trigonal Mg2ZnAs2 (P3m1) / r²SCAN / static dielectric constant: 26
orthorhombic BaLa2Ti3O10 (Cmcm) / r²SCAN / static dielectric constant: 76
rhombohedral Ca2YSbO6 (R3) / r²SCAN / static dielectric constant: 14
rhombohedral Mg3AlGaO6 (R3m) / r²SCAN / static dielectric constant: 11